Simulation summary

crystal & symmetry & method & result \\
\hline
CsGdO2 & #166 & r2SCAN meta-GGA & 2p orbital population per O atom (occupied states) 5.0; centre of gravity of the occupied O 2p states with respect to the top of the valence band -1.20 eV \\
K5Mo4O14F & #15 & r2SCAN meta-GGA & 3p orbital population per K atom (occupied states) 6.0; centre of gravity of the occupied K 3p states with respect to the top of the valence band -10.68 eV; 4d orbital population per Mo atom (occupied states) 3.4; centre of gravity of the occupied Mo 4d states with respect to the top of the valence band -3.31 eV; 2p orbital population per O atom (occupied states) 4.8; centre of gravity of the occupied O 2p states with respect to the top of the valence band -1.60 eV \\
Zr5Au4In & #123 & r2SCAN meta-GGA & 4d orbital population per Zr atom (occupied states) 3.1; occupied Zr 4d band centre relative to EF -2.00 eV; 5d orbital population per Au atom (occupied states) 9.5; occupied Au 5d band centre relative to EF -5.16 eV; 5s orbital population per In atom (occupied states) 1.1; occupied In 5s band centre relative to EF -6.13 eV \\
Rb2MnCrS4 & Fddd & r2SCAN+rVV10 & 4p orbital population per Rb atom (occupied states) 6.0; centre of gravity of the occupied Rb 4p states with respect to the top of the valence band -10.89 eV; 3d orbital population per Mn atom (occupied states) 5.3; centre of gravity of the occupied Mn 3d states with respect to the top of the valence band -2.76 eV; 3d orbital population per Cr atom (occupied states) 4.9; centre of gravity of the occupied Cr 3d states with respect to the top of the valence band -2.75 eV \\
C10H18N8NiO2 & #2 & r2SCAN+rVV10 & 3d orbital population per Ni atom (occupied states) 8.5; centre of gravity of the occupied Ni 3d states with respect to the top of the valence band -1.50 eV; 2p orbital population per C atom (occupied states) 2.8; centre of gravity of the occupied C 2p states with respect to the top of the valence band -5.84 eV; 2p orbital population per O atom (occupied states) 4.4; centre of gravity of the occupied O 2p states with respect to the top of the valence band -4.19 eV \\
CaYPd2Ga2 & P-3m1 & r2SCAN meta-GGA & 4d orbital population per Y atom (occupied states) 2.0; occupied Y 4d band centre relative to EF -2.56 eV; 4d orbital population per Pd atom (occupied states) 9.3; occupied Pd 4d band centre relative to EF -3.28 eV; 4s orbital population per Ga atom (occupied states) 1.3; occupied Ga 4s band centre relative to EF -6.37 eV \\
MnReF6 & R-3 & r2SCAN+U & 3d orbital population per Mn atom (occupied states) 5.1; centre of gravity of the occupied Mn 3d states with respect to the top of the valence band -2.41 eV; 5d orbital population per Re atom (occupied states) 4.3; centre of gravity of the occupied Re 5d states with respect to the top of the valence band -3.33 eV; 2p orbital population per F atom (occupied states) 5.6; centre of gravity of the occupied F 2p states with respect to the top of the valence band -5.30 eV \\
Sr2Au2Al & #43 & r2SCAN meta-GGA & 5d orbital population per Au atom (occupied states) 9.8; occupied Au 5d band centre relative to EF -5.03 eV; 3p orbital population per Al atom (occupied states) 3.0; occupied Al 3p band centre relative to EF -2.54 eV \\
CeAm2TaO6 & #14 & r2SCAN+U & 5d orbital population per Ce atom (occupied states) 1.2; centre of gravity of the occupied Ce 5d states with respect to the top of the valence band -5.59 eV; 4f orbital population per Ce atom (occupied states) 1.2; centre of gravity of the occupied Ce 4f states with respect to the top of the valence band -0.88 eV; 6d orbital population per Am atom (occupied states) 0.9; centre of gravity of the occupied Am 6d states with respect to the top of the valence band -5.56 eV \\
TlBiCdBr6 & #163 & r2SCAN+rVV10 & 4d orbital population per Cd atom (occupied states) 10; centre of gravity of the occupied Cd 4d states with respect to the top of the valence band -7.52 eV; 4p orbital population per Br atom (occupied states) 5.5; centre of gravity of the occupied Br 4p states with respect to the top of the valence band -1.81 eV \\
HoCuAl & #189 & r2SCAN meta-GGA & 5d orbital population per Ho atom (occupied states) 2.2; occupied Ho 5d band centre relative to EF -2.20 eV; 3d orbital population per Cu atom (occupied states) 9.7; occupied Cu 3d band centre relative to EF -3.52 eV; 3p orbital population per Al atom (occupied states) 2.5; occupied Al 3p band centre relative to EF -2.58 eV \\
La4CoC & #10 & r2SCAN+rVV10 & 2p orbital population per C atom (occupied states) 3.0; occupied C 2p band centre relative to EF -2.03 eV \\